Computed values

UPdBi (P63mc, No. 186) by DFT-r2SCAN => net magnetic moment 0.00 μB per formula unit
SrNb2O5 (I41/amd) by DFT-PBEsol => net magnetic moment 0.00 μB per formula unit